With r²SCAN, we obtain for Rb3Nb3O12B2 (space group #157) a mean Bader charge on rubidium atoms of 0.87 e, a mean Bader charge on niobium atoms of 2.90 e, a mean Bader charge on boron atoms of 2.41 e and a mean Bader charge on oxygen atoms of -1.34 e.
Calculations on Ba2Pd6GeSb (space group C2/m) with r²SCAN yield a mean Bader charge on barium atoms of 1.35 e, a mean Bader charge on palladium atoms of -0.48 e, a mean Bader charge on germanium atoms of 0.20 e and a mean Bader charge on antimony atoms of -0.04 e.
With r²SCAN, we obtain for Al4Pt3RhLa2 (space group #115) a mean Bader charge on lanthanum atoms of 1.61 e, a mean Bader charge on rhodium atoms of -1.60 e, a mean Bader charge on platinum atoms of -2.91 e and a mean Bader charge on aluminum atoms of 1.78 e.
With r²SCAN+rVV10, we obtain for C14H10ClN3O4 (space group #2) a mean Bader charge on carbon atoms of 0.30 e, a mean Bader charge on hydrogen atoms of 0.18 e, a mean Bader charge on oxygen atoms of -0.86 e, a mean Bader charge on nitrogen atoms of -0.77 e and a mean Bader charge on chlorine atoms of -0.24 e.
With r²SCAN+rVV10, we obtain for C5H8LiNO4 (space group P212121) a mean Bader charge on lithium atoms of 0.90 e, a mean Bader charge on carbon atoms of 0.72 e, a mean Bader charge on oxygen atoms of -1.31 e, a mean Bader charge on nitrogen atoms of -1.32 e and a mean Bader charge on hydrogen atoms of 0.26 e.
With r²SCAN+U+rVV10, we obtain for Mn2PbCsCl8 (space group #147) a mean Bader charge on cesium atoms of 0.89 e, a mean Bader charge on lead atoms of 1.45 e, a mean Bader charge on manganese atoms of 1.43 e and a mean Bader charge on chlorine atoms of -0.65 e.
With r²SCAN, we obtain for Ga2Ru3Sc (space group #164) a mean Bader charge on scandium atoms of 1.52 e, a mean Bader charge on ruthenium atoms of -0.70 e and a mean Bader charge on gallium atoms of 0.30 e.
Calculations on Al3Ag4Ca2 (space group #64) with r²SCAN yield a mean Bader charge on calcium atoms of 1.38 e, a mean Bader charge on silver atoms of -1.23 e and a mean Bader charge on aluminum atoms of 0.72 e.
With r²SCAN+rVV10, we obtain for Ba2NpS6 (space group P42/nmc) a mean Bader charge on barium atoms of 1.50 e, a mean Bader charge on neptunium atoms of 2.01 e and a mean Bader charge on sulfur atoms of -0.84 e.
With r²SCAN, we obtain for Y7SiS5 (space group #63) a mean Bader charge on yttrium atoms of 1.58 e, a mean Bader charge on silicon atoms of -2.45 e and a mean Bader charge on sulfur atoms of -1.71 e.
With r²SCAN, we obtain for YScZn17 (space group R3m) a mean Bader charge on yttrium atoms of 1.62 e, a mean Bader charge on scandium atoms of 1.53 e and a mean Bader charge on zinc atoms of -0.18 e.
With r²SCAN, we obtain for GaRh2Mg3 (space group #227) a mean Bader charge on magnesium atoms of 1.49 e, a mean Bader charge on rhodium atoms of -2.28 e and a mean Bader charge on gallium atoms of 0.11 e.
Calculations on Pd3HfSc2 (space group #65) with r²SCAN yield a mean Bader charge on scandium atoms of 1.60 e, a mean Bader charge on hafnium atoms of 1.67 e and a mean Bader charge on palladium atoms of -1.62 e.
Calculations on Ag3La4O4S4 (space group #121) with r²SCAN yield a mean Bader charge on silver atoms of 0.35 e, a mean Bader charge on lanthanum atoms of 2.07 e, a mean Bader charge on oxygen atoms of -1.33 e and a mean Bader charge on sulfur atoms of -1.00 e.
With r²SCAN, we obtain for WSrON2 (space group #26) a mean Bader charge on strontium atoms of 1.59 e, a mean Bader charge on tungsten atoms of 2.69 e, a mean Bader charge on oxygen atoms of -1.30 e and a mean Bader charge on nitrogen atoms of -1.49 e.
Calculations on Zr2TiRu3 (space group P4/mmm) with r²SCAN yield a mean Bader charge on zirconium atoms of 1.54 e, a mean Bader charge on titanium atoms of 1.45 e and a mean Bader charge on ruthenium atoms of -1.51 e.
With r²SCAN, we obtain for Ga2ScGe (space group #123) a mean Bader charge on scandium atoms of 1.45 e, a mean Bader charge on gallium atoms of -0.32 e and a mean Bader charge on germanium atoms of -0.80 e.
With r²SCAN, we obtain for Ga3La2Ge4 (space group #64) a mean Bader charge on lanthanum atoms of 1.45 e, a mean Bader charge on gallium atoms of 0.09 e and a mean Bader charge on germanium atoms of -0.80 e.
With r²SCAN, we obtain for Sn3Pd2Mg3 (space group #63) a mean Bader charge on magnesium atoms of 1.56 e, a mean Bader charge on palladium atoms of -1.50 e and a mean Bader charge on tin atoms of -0.56 e.
With r²SCAN+rVV10, we obtain for SrSe3 (space group Pc) a mean Bader charge on strontium atoms of 1.53 e and a mean Bader charge on selenium atoms of -0.51 e.
Calculations on Sn2WTi5 (space group #139) with r²SCAN yield a mean Bader charge on titanium atoms of 0.85 e, a mean Bader charge on tungsten atoms of -1.94 e and a mean Bader charge on tin atoms of -1.16 e.
With r²SCAN, we obtain for In5AgSc6 (space group #10) a mean Bader charge on scandium atoms of 1.36 e, a mean Bader charge on silver atoms of -1.29 e and a mean Bader charge on indium atoms of -1.37 e.
With r²SCAN, we obtain for GaZnMg5 (space group #123) a mean Bader charge on magnesium atoms of 1.05 e, a mean Bader charge on zinc atoms of -2.76 e and a mean Bader charge on gallium atoms of -2.47 e.
Calculations on CuBaTe2O7 (space group #40) with r²SCAN yield a mean Bader charge on barium atoms of 1.68 e, a mean Bader charge on copper atoms of 1.24 e, a mean Bader charge on tellurium atoms of 2.87 e and a mean Bader charge on oxygen atoms of -1.24 e.
With r²SCAN, we obtain for Zr6PtSb2 (space group P-62m) a mean Bader charge on zirconium atoms of 1.07 e, a mean Bader charge on platinum atoms of -2.69 e and a mean Bader charge on antimony atoms of -1.88 e.
With r²SCAN, we obtain for Y6C2PS3 (space group C2/m) a mean Bader charge on yttrium atoms of 1.85 e, a mean Bader charge on carbon atoms of -2.31 e, a mean Bader charge on phosphorus atoms of -1.95 e and a mean Bader charge on sulfur atoms of -1.51 e.
With r²SCAN+rVV10, we obtain for C32H28Br2N8O2 (space group #2) a mean Bader charge on carbon atoms of 0.23 e, a mean Bader charge on hydrogen atoms of 0.12 e, a mean Bader charge on oxygen atoms of -0.76 e, a mean Bader charge on nitrogen atoms of -1.11 e and a mean Bader charge on bromine atoms of -0.09 e.
With r²SCAN, we obtain for PtSrF6 (space group #163) a mean Bader charge on strontium atoms of 1.77 e, a mean Bader charge on platinum atoms of 2.05 e and a mean Bader charge on fluorine atoms of -0.64 e.
With r²SCAN+rVV10, we obtain for RhBaGe (space group #129) a mean Bader charge on barium atoms of 0.99 e, a mean Bader charge on rhodium atoms of -0.60 e and a mean Bader charge on germanium atoms of -0.39 e.
Calculations on Pt2IrSc5 (space group #55) with r²SCAN yield a mean Bader charge on scandium atoms of 1.53 e, a mean Bader charge on iridium atoms of -2.86 e and a mean Bader charge on platinum atoms of -2.39 e.
With r²SCAN+rVV10, we obtain for Fr3Cl2F (space group #164) a mean Bader charge on francium atoms of 0.87 e, a mean Bader charge on chlorine atoms of -0.86 e and a mean Bader charge on fluorine atoms of -0.90 e.
With r²SCAN, we obtain for Sn7Mn8La21C12 (space group #225) a mean Bader charge on lanthanum atoms of 1.43 e, a mean Bader charge on manganese atoms of 0.49 e, a mean Bader charge on tin atoms of -2.00 e and a mean Bader charge on carbon atoms of -1.66 e.